{"formula": "RbIrTaO6", "sg": "Imm2", "case": "temperature: 300", "xc": "r²SCAN", "remark": "without scattering by spins", "phonon thermal conductivity κ_ph in the direction where it is highest, from the Boltzmann equation with r2SCAN at 300 K [W/m·K]": 1.83, "directionally averaged lattice thermal conductivity κ_l at 300 K for a monoisotopic composition (Peierls–Boltzmann equation, r2SCAN) [W/m·K]": 1.71, "κ_L along a at 300 K (BTE, r2SCAN) [W/m·K]": 1.69, "phonon thermal conductivity along b at 300 K from r²SCAN Boltzmann transport calculations [W/m·K]": 1.72, "lattice thermal conductivity along [001] at 300 K obtained by solving the BTE with r2SCAN force constants [W/m·K]": 1.82}